According to rev-vdW-DF2, CaInI3 (Cmcm) (remark: doubtful: it includes the strain energy of another functional's geometry) has an energy relative to the R3m structure of -89.79 meV/atom.